crystal & symmetry & system & functional & remark & result & expt. \\
\hline
CaCu8Sb4 & No. 87 & - & r2SCAN & - & energy above the convex hull 76 meV atom⁻¹; crystal binding energy relative to isolated atoms 3.45 eV atom⁻¹; density of states at the Fermi energy 0.29 per eV per atom; Sommerfeld parameter γ from the bare DOS at EF 9.0 mJ/(mol K²); mass density 7.35 g cm⁻³; DFT+SOC formation energy -0.105 eV atom⁻¹ & - \\
Ag3MnCl8 & No. 12 & - & r2SCAN+U+rVV10 & - & energy above the convex hull 18 meV atom⁻¹; density of states at the Fermi energy 0.39 per eV per atom; Sommerfeld parameter γ from the bare DOS at EF 11.2 mJ/(mol K²); mass density 3.90 g cm⁻³ & - \\
Mg3B7O13Br & F-43c & - & r2SCAN & - & vibrational entropy at 50 K 22 J/(mol K); vibrational entropy at 100 K 62 J/(mol K); vibrational entropy at 200 K 168 J/(mol K); vibrational entropy at 298 K 274 J/(mol K); vibrational entropy at 600 K 559 J/(mol K); vibrational entropy at 1000 K 826 J/(mol K) & - \\
Ba5GeSi2 & No. 140 & - & r2SCAN & - & energy above the convex hull 19 meV atom⁻¹; crystal binding energy relative to isolated atoms 3.45 eV atom⁻¹; density of states at the Fermi energy 0.35 per eV per atom; Sommerfeld parameter γ from the bare DOS at EF 6.64 mJ/(mol K²); mass density 4.49 g cm⁻³ & - \\
RbH3P2O6 & P-1 & - & r2SCAN & - & Cv(50 K) 49 J/(mol K); Cv(100 K) 85 J/(mol K); Cv(200 K) 132 J/(mol K); Cv(298 K) 164 J/(mol K); Cv(600 K) 228 J/(mol K); Cv(1000 K) 264 J/(mol K) & - \\
ScRhIn4Ga & P4/mmm & - & r2SCAN & - & energy above the convex hull 41 meV atom⁻¹; crystal binding energy relative to isolated atoms 3.58 eV atom⁻¹; density of states at the Fermi energy 0.33 per eV per atom; Sommerfeld parameter γ from the bare DOS at EF 5.46 mJ/(mol K²); mass density 7.70 g cm⁻³ & - \\
SrCa2LaTe4 & No. 10 & - & r2SCAN+rVV10 & - & energy above the convex hull 37 meV atom⁻¹; crystal binding energy relative to isolated atoms 4.47 eV atom⁻¹; density of states at the Fermi energy 0.30 per eV per atom; Sommerfeld parameter γ from the bare DOS at EF 5.68 mJ/(mol K²); mass density 5.08 g cm⁻³; DFT+SOC formation energy -1.889 eV atom⁻¹ & - \\
Rb2NaPaTe4 & No. 10 & - & r2SCAN+rVV10 & - & vibrational entropy at 50 K 80.8 J/(mol K); vibrational entropy at 100 K 182.4 J/(mol K); vibrational entropy at 200 K 308.8 J/(mol K); vibrational entropy at 298 K 386.4 J/(mol K); vibrational entropy at 600 K 524.8 J/(mol K); vibrational entropy at 1000 K 626.4 J/(mol K) & - \\
Ce2UPu3N6 & C2/m & - & r2SCAN & - & energy above the convex hull 0.0 meV atom⁻¹; crystal binding energy relative to isolated atoms 5.96 eV atom⁻¹; density of states at the Fermi energy 0.63 per eV per atom; Sommerfeld parameter γ from the bare DOS at EF 17.9 mJ/(mol K²); mass density 11.87 g cm⁻³; DFT+SOC formation energy -1.655 eV atom⁻¹ & - \\
antiperovskite Eu3SnO & - & - & r2SCAN, quasi-harmonic to first order, at constant pressure, with the electrons' part, if any & - & heat capacity at constant pressure at 300 K (r2SCAN) 123.5 J/(mol K) & - \\
FrPdH2 & No. 63 & - & r2SCAN & - & energy above the convex hull 0.0 meV atom⁻¹; density of states at the Fermi energy 0.15 per eV per atom; Sommerfeld parameter γ from the bare DOS at EF 1.40 mJ/(mol K²); mass density 5.90 g cm⁻³; DFT+SOC formation energy -0.297 eV atom⁻¹ & - \\
RbLuCu2P2 & No. 164 & - & r2SCAN & - & energy above the convex hull 0.0 meV atom⁻¹; crystal binding energy relative to isolated atoms 4.08 eV atom⁻¹; density of states at the Fermi energy 0.12 per eV per atom; Sommerfeld parameter γ from the bare DOS at EF 1.74 mJ/(mol K²); mass density 6.11 g cm⁻³ & - \\
TaNb & No. 227 & - & PBEsol+DMFT & doubtful: differences from other cells or methods may come from unequal k-meshes, smearings or other settings & Sommerfeld parameter γ 6.892 mJ/(mol K²) & Nb0.5Ta0.5 (alloy, Im-3m): Sommerfeld coefficient = 6.53 mJ/(mol K²) \\
La8IrAu2C & No. 2 & - & r2SCAN & - & energy above the convex hull 75 meV atom⁻¹; crystal binding energy relative to isolated atoms 4.90 eV atom⁻¹; density of states at the Fermi energy 0.89 per eV per atom; Sommerfeld parameter γ from the bare DOS at EF 25.1 mJ/(mol K²); mass density 7.72 g cm⁻³; DFT+SOC formation energy -0.482 eV atom⁻¹ & - \\
Ni2BeSi & No. 4 & - & r2SCAN, harmonic, at constant volume & - & lattice specific heat at 298 K in the harmonic approximation (r2SCAN) 82.4 J/(mol K) & - \\
V2Si & Pnma & - & r2SCAN & - & energy above the convex hull 98 meV atom⁻¹; crystal binding energy relative to isolated atoms 5.16 eV atom⁻¹; density of states at the Fermi energy 0.51 per eV per atom; Sommerfeld parameter γ from the bare DOS at EF 3.60 mJ/(mol K²); mass density 5.58 g cm⁻³ & V2Si (phase not stated): density = 5.48 g/cm³ (288 to 298 K) \\
Co5Si3 & No. 65 & on the lattice of Co5Ge3 & PBEsol+DMFT & - & Sommerfeld parameter γ 25.568 mJ/(mol K²) & - \\
Ba2Ga7Sn & No. 115 & - & r2SCAN & - & energy above the convex hull 18 meV atom⁻¹; crystal binding energy relative to isolated atoms 3.20 eV atom⁻¹; density of states at the Fermi energy 0.26 per eV per atom; Sommerfeld parameter γ from the bare DOS at EF 6.1 mJ/(mol K²); mass density 6.21 g cm⁻³; DFT+SOC formation energy -0.479 eV atom⁻¹ & - \\
Co2Ni3Pd3 & No. 10 & -2% uniaxial strain along [010] & PBEsol+DMFT & - & Sommerfeld parameter γ 177.60 mJ/(mol K²) & - \\
BaCuSi2 & No. 59 & - & r2SCAN & - & energy above the convex hull 70 meV atom⁻¹; crystal binding energy relative to isolated atoms 4.15 eV atom⁻¹; density of states at the Fermi energy 0.31 per eV per atom; Sommerfeld parameter γ from the bare DOS at EF 2.92 mJ/(mol K²); mass density 4.89 g cm⁻³ & - \\
Ag2InSbO6 & No. 48 & - & PET-OMat, harmonic, at constant volume, on a structure that the potential relaxed and DFT didn't & - & harmonic vibrational heat capacity at T = 298 K using a machine-learning force field (MLFF) 207 J/(mol K) & - \\
TaTi2SiC4 & No. 156 & - & PBEsol+DMFT & - & Sommerfeld parameter γ 6.168 mJ/(mol K²) & - \\
TiFeRh4Zn2 & No. 123 & - & r2SCAN & - & energy above the convex hull 0.0 meV atom⁻¹; crystal binding energy relative to isolated atoms 4.89 eV atom⁻¹; density of states at the Fermi energy 0.18 per eV per atom; Sommerfeld parameter γ from the bare DOS at EF 3.28 mJ/(mol K²); mass density 9.91 g cm⁻³ & - \\
TiRhSi & No. 189 & - & r2SCAN & - & energy above the convex hull 22 meV atom⁻¹; crystal binding energy relative to isolated atoms 5.93 eV atom⁻¹; density of states at the Fermi energy 0.75 per eV per atom; Sommerfeld parameter γ from the bare DOS at EF 5.31 mJ/(mol K²); mass density 6.92 g cm⁻³ & - \\
Co4NiPtAl6 & No. 12 & - & PBEsol+DMFT & - & Sommerfeld parameter γ 39.66 mJ/(mol K²) & - \\
RhCo2NiAl4 & No. 166 & (10-10)-oriented surface, 3.5 Å film & PBEsol+DMFT & - & Sommerfeld parameter γ 15.936 mJ/(mol K²) & - \\
CeUZn2Sb2O2 & No. 99 & - & r2SCAN & - & energy above the convex hull 50 meV atom⁻¹; crystal binding energy relative to isolated atoms 4.62 eV atom⁻¹; density of states at the Fermi energy 0.07 per eV per atom; Sommerfeld parameter γ from the bare DOS at EF 1.20 mJ/(mol K²); mass density 7.90 g cm⁻³; DFT+SOC formation energy -1.707 eV atom⁻¹ & - \\
Tm3Fe2Ge3 & No. 63 & - & r2SCAN & - & energy above the convex hull 50 meV atom⁻¹; density of states at the Fermi energy 0.46 per eV per atom; Sommerfeld parameter γ from the bare DOS at EF 8.64 mJ/(mol K²); mass density 9.22 g cm⁻³; μ_net without 4f moments 0.37 μB per formula unit & - \\
Zr3IrGa3 & No. 63 & - & r2SCAN & - & energy above the convex hull 68 meV atom⁻¹; crystal binding energy relative to isolated atoms 5.42 eV atom⁻¹; density of states at the Fermi energy 0.56 per eV per atom; Sommerfeld parameter γ from the bare DOS at EF 9.17 mJ/(mol K²); mass density 8.84 g cm⁻³; DFT+SOC formation energy -0.749 eV atom⁻¹ & - \\
Ba5In4Ga & No. 123 & - & r2SCAN & - & energy above the convex hull 66 meV atom⁻¹; crystal binding energy relative to isolated atoms 2.76 eV atom⁻¹; density of states at the Fermi energy 0.07 per eV per atom; Sommerfeld parameter γ from the bare DOS at EF 1.7 mJ/(mol K²); mass density 5.25 g cm⁻³ & - \\
Sr5PdAu2 & No. 140 & - & r2SCAN & - & energy above the convex hull 32 meV atom⁻¹; crystal binding energy relative to isolated atoms 3.06 eV atom⁻¹; density of states at the Fermi energy 0.63 per eV per atom; Sommerfeld parameter γ from the bare DOS at EF 11.76 mJ/(mol K²); mass density 5.94 g cm⁻³; DFT+SOC formation energy -0.577 eV atom⁻¹ & - \\
CaNi2P4 & Fddd & - & PBEsol+DMFT & - & Sommerfeld parameter γ 6.601 mJ/(mol K²) & - \\